With PBEsol+DMFT, we obtain for intermetallic Fe3Sn (space group P6_3/mmc, hexagonal) (uniaxial strain ε = +0.5% along [1-100]) an electronic specific heat coefficient of 144.68 mJ/(mol K²). With PBEsol+DMFT, we obtain for the barium ruthenium oxide Ba2Ru3O10 (space group C2/m, monoclinic) an electronic specific heat coefficient of 37.30 mJ/(mol K²). With r2SCAN meta-GGA, we obtain for the lanthanum copper gallium silicide LaCu2GaSi (space group I4mm, tetragonal) an E_above_hull of 11 meV/atom, a cohesive energy Ec of 4.40 eV per atom, a DOS at the Fermi level of 0.37 per eV per atom, an unenhanced Sommerfeld coefficient γ of 4.35 mJ/(mol K²) and a density of 6.82 g/cc. With r2SCAN meta-GGA, we obtain for AgAuBi (space group P4/nmm) an E_above_hull of 65 meV/atom, a cohesive energy Ec of 2.85 eV per atom, a DOS at the Fermi level of 0.39 per eV per atom, an unenhanced Sommerfeld coefficient γ of 2.73 mJ/(mol K²), a density of 12.85 g/cc and an E_form (SOC) of 0.053 eV per atom.